Calculated properties

crystal	space group	theory	E_f [eV/atom]
CdAl₄As₄Se	R3m	DFT-PBEsol	-0.46